[r²SCAN+rVV10] amorphous Hf60Al16Zr16Ba8 oxide (remark: a learned potential made the glass): 300 K min. thermal conductivity (Cahill-Pohl) = 0.91 W m⁻¹ K⁻¹, high-temperature limit of the Cahill-Pohl minimum thermal conductivity = 1.0 W m⁻¹ K⁻¹, longitudinal sound velocity = 4.92 km/s, shear wave velocity = 2.56 km/s
[a dielectric-dependent hybrid + SOC] PbZrO₃/PbZrₓTi₁₋ₓO₃ (x = 0.5) heterojunction on PbZr₀.₅Ti₀.₅O₃(001): valence-band edge of PbZrO₃ above that of PbZr₀.₅Ti₀.₅O₃ = -0.015 eV, calculated bandgap of PbZrO₃ = 3.359 eV, calculated bandgap of PbZr₀.₅Ti₀.₅O₃ = 3.160 eV
[DFT (r2SCAN)] Ca2Au3ZnGe4 (P-4m2): lightness (L*) = 73, a* coordinate in CIELAB color space = 3, CIE b* = -3, C*ab = 4
[r²SCAN shifted to the HSE06 gap + SOC] rhombohedral Sb₂TeSe₂ (R3m): calculated absorption onset relative to the band gap = 0.10 eV, lowest photon energy with direct absorption coefficient α_dir ≥ 10 μm⁻¹ = 1.01 eV, direct optical absorption coefficient α at λ = 589 nm = 70 per μm, photovoltaic efficiency limit of a 0.5 μm film from direct optical transitions = 5.2 %
[r²SCAN with HSE06 band edges] monoclinic Sc₄SeS₅ (C2/m), N_Se, under the most favorable growth conditions for the defect (remark: further charges may be stable): formation energy (EF = Eg/2) = 2.12 eV
[DFT (r2SCAN)] Sn2OF5 (C2/m), (100) surface, ending in F over F and F: shift of the outer F atoms toward the vacuum, relative to the slab midplane = 0.00 angstrom
[DFT-PBEsol] Y4ZnPdAu2Al8 (Cm): calculated band gap = 0.00 eV
[hybrid DFT (HSE06)] monoclinic Ba₂Sn₃O₈ (C2/m), Sn_Ba (remark: further charges may be stable): trap level Et − Ev (0/2+) = 1.66 eV, trap depth Ec − Et (0/2+) = 2.20 eV
[derived from the RPA on the spins' coupling (on r²SCAN+U's orbitals)] triclinic LiV₃O₃F₇ (P1) (remark: too small to rank the orders): RPA stabilization energy of the lowest antiferro- or ferrimagnetic order over FM = 5 meV per magnetic atom
[r²SCAN with HSE06 band edges] ZnTe(001) with a ScIr₂ overlayer (remark: this method failed its lab check): n-type barrier height = 1.26 eV, p-type barrier height = 0.70 eV
[r²SCAN+U] orthorhombic AlMoO₄ (Cmmm) (remark: without LO-TO splitting): highest optical phonon frequency at Γ = 851 cm⁻¹
[hybrid DFT (HSE06)] 2H-moly disulfide, Re_Mo–V_S center: total magnetization for charge state q = +1 = 0 μB, total magnetization for charge state q = 0 = 1 μB, total magnetization for charge state q = -1 = 2 μB
[DFT (r2SCAN)] tetragonal Mg₂IrBi (P4/mmm): elastic constant C11 = 163 GPa, elastic constant C12 = 45.6 GPa, elastic constant C13 = 46.4 GPa, elastic constant C33 = 59.1 GPa, elastic constant C44 = 2.5 GPa, elastic constant C66 = 37.7 GPa
[MS-B86bl] tetragonal Co₄Rh (I4/m): magnetization M = 1.65 μB per atom
[DFT (r2SCAN)] orthorhombic Zr₂Ni₂Ga (Immm): unscreened intraband plasma energy = 3.87 eV, minimum unscreened plasma energy over polarizations = 3.18 eV, energy of the lowest-lying plasmon = 15.84 eV, −ε′/ε″ (633 nm) = 0.22, fraction of incident sunlight absorbed by an opaque specimen = 39 %, visible light transmittance of a 10 nm film = 27 %
[DFT (r2SCAN)] tetragonal Sr₄NpN₅ (I4): ΔHf = -1.09 eV atom⁻¹
[DFT (r2SCAN)] hexagonal Ta₂W₃N₅ (P-6m2) (remark: doubtful): bulk resistivity at room temperature = 60.2 μΩ cm
[MACE-MPA-0 (machine-learned potential)] monoclinic Na₂Tl₃Br₅ (C2/m): wavenumber of the lowest-lying optical phonon at the Brillouin zone centre (negative if imaginary) = 26.32 cm⁻¹
[r²SCAN + SOC] defect chalcopyrite zinc selenogallate, CB electrons: (S²σ/τ)_max at T = 300 K = 2.8 ×10¹⁰ W/(m K² s), (S²σ/τ)_max at T = 600 K = 10 ×10¹⁰ W/(m K² s), (S²σ/τ)_max at T = 900 K = 23 ×10¹⁰ W/(m K² s)
[DFT (r2SCAN)] hexagonal BaCuP (P-6m2): hole effective mass mh* in the (001) plane = 0.21 m_e, hole effective mass along the c axis = 1.2 m_e
[r²SCAN+U] monoclinic TlNi(SO₄)₂ (C2/m): ΔHf = -1.38 eV atom⁻¹
[DFT (r2SCAN)] orthorhombic CaCuGe₂ (Cmcm): electric field gradient Vzz at Ca = -1.07 ×10²¹ V/m², asymmetry parameter η of the Ca EFG tensor = 0.81, Ca quadrupolar coupling magnitude = 1.05 MHz, position of the highest-frequency peak in the calcium NQR spectrum = 0.210 MHz, electric field gradient Vzz at Cu = -2.28 ×10²¹ V/m², asymmetry parameter η of the Cu EFG tensor = 0.34
[r²SCAN+rVV10 with HSE06 band edges] monoclinic BaBi₂O₄ (C2/m), N_O, Wyckoff position 4i (0.08, 0, 0.17): trap level Et − Ev (2+/3+) = 0.97 eV, trap depth Ec − Et (2+/3+) = 2.75 eV
[r²SCAN+rVV10] monoclinic potassium phosphinate (C2/c): magnetization M = 0.00 μB per atom